Simulation summary

We ran DFT (r2SCAN) on KAg2AsO4 (I-42m) (remark: has imaginary modes) and found that its minimum phonon frequency (negative if imaginary) is -42 cm⁻¹, its phonon cutoff frequency is 811 cm⁻¹ and its maximum longitudinal phonon frequency at the Gamma point is 811 cm⁻¹.
We ran DFT (r2SCAN) on BiTaO4 (bismuth tantalate) (Pnc2) (remark: has imaginary modes) and found that its minimum phonon frequency (negative if imaginary) is -58 cm⁻¹ and its phonon cutoff frequency is 820 cm⁻¹.
We ran DFT (r2SCAN) on BiInO3 (bismuth indate) (Pcca) (remark: has imaginary modes) and found that its minimum phonon frequency (negative if imaginary) is -78 cm⁻¹ and its phonon cutoff frequency is 650 cm⁻¹.
When BaAl2Si2O8 (P-3m1) is calculated with DFT (r2SCAN) (remark: has imaginary modes), the minimum phonon frequency (negative if imaginary) is -132 cm⁻¹, the phonon cutoff frequency is 1258 cm⁻¹ and the maximum longitudinal phonon frequency at the Gamma point is 1258 cm⁻¹.
When BaSr4Ti5O15 (P4/mmm) is calculated with DFT (r2SCAN) (remark: has imaginary modes), the minimum phonon frequency (negative if imaginary) is -125 cm⁻¹, the phonon cutoff frequency is 831 cm⁻¹ and the maximum longitudinal phonon frequency at the Gamma point is 779 cm⁻¹.
When Sr3Mn2HfO9 (P-3m1) is calculated with r2SCAN+U (remark: has imaginary modes), the minimum phonon frequency (negative if imaginary) is -54 cm⁻¹ and the phonon cutoff frequency is 850 cm⁻¹.
We ran r2SCAN+rVV10 on ZrTeS4 (Pmn2_1) (remark: has imaginary modes) and found that its minimum phonon frequency (negative if imaginary) is -51 cm⁻¹ and its phonon cutoff frequency is 329 cm⁻¹.
When SrMgCr2O8 (P-3m1) is calculated with DFT (r2SCAN) (remark: has imaginary modes), the minimum phonon frequency (negative if imaginary) is -61 cm⁻¹, the phonon cutoff frequency is 1041 cm⁻¹ and the maximum longitudinal phonon frequency at the Gamma point is 1027 cm⁻¹.
We ran r2SCAN+rVV10 on Tl5Nb2S4Cl9 (Immm) (remark: has imaginary modes) and found that its minimum phonon frequency (negative if imaginary) is -46 cm⁻¹ and its phonon cutoff frequency is 595 cm⁻¹.
We ran DFT (r2SCAN) on Ag2Bi2PdO6 (C2/m) (remark: has imaginary modes) and found that its minimum phonon frequency (negative if imaginary) is -137 cm⁻¹, its phonon cutoff frequency is 591 cm⁻¹ and its maximum longitudinal phonon frequency at the Gamma point is 585 cm⁻¹.
We ran DFT (r2SCAN) on CuZnO(AsO4) (Pnnm) (remark: has imaginary modes) and found that its minimum phonon frequency (negative if imaginary) is -23 cm⁻¹ and its phonon cutoff frequency is 924 cm⁻¹.
When Ba4CaTi5O15 (P4/mmm) is calculated with DFT (r2SCAN) (remark: has imaginary modes), the minimum phonon frequency (negative if imaginary) is -197 cm⁻¹, the phonon cutoff frequency is 872 cm⁻¹ and the maximum longitudinal phonon frequency at the Gamma point is 872 cm⁻¹.